Computed values

Calculations on Sr4Bi6O13 [Amm2] with r2SCAN+rVV10 yield a cell volume V of 802.2 Å³ and a number of atoms in the cell of 46.

Calculations on ordered Ga₀.₅Al₀.₅Sb [P3m1] with PBE+D3(BJ) yield a cell volume V (4 atoms) of 117.6 Å³ and a volume per atom of 29.41 Å³.

With r2SCAN, we obtain for Nb1 O8 Sc1 Si2 [I-4m2] a cell volume V of 249.8 Å³, a number of atoms in the cell of 24 and a volume per atom of 10.41 Å³.

With r2SCAN, we obtain for BiTe (bismuth monotelluride) [Fm-3m] a cell volume V (8 atoms) of 269.9 Å³.

Calculations on Al1 Ga2 P1 Sb2 [Cm] with HSE06 yield a cell volume V of 313.8 Å³ and a number of atoms in the cell of 12.

With SG4, we obtain for Pd2 Ti3 W1 [Cmmm] a cell volume V (12 atoms) of 183.4 Å³ and a volume per atom of 15.28 Å³.

With PBEsol, we obtain for Au1 In1 Sn2 [P-3m1] a cell volume V of 102.5 Å³ and a number of formula units Z of 1.

Calculations on Pt5 S1 [C2/m] with HSE06 yield a cell volume V (12 atoms) of 185.3 Å³ and a volume per atom of 15.44 Å³.

Calculations on Al2 Ca1 Zn2 [I4/mmm] with MACE-MPA-0 (machine-learned potential) yield a cell volume V (10 atoms) of 193.7 Å³.

With r2SCAN+rVV10, we obtain for F2 Ta1 Te1 [P4/mmm] a cell volume V of 88.06 Å³ and a number of atoms in the cell of 4.

Calculations on Ge1 O8 P2 Sr1 [C2/m] with r2SCAN yield a cell volume V of 292.9 Å³ and a number of atoms in the cell of 24.

With r2SCAN, we obtain for K2TeBr6 [I4/m] a cell volume V (18 atoms) of 617.8 Å³.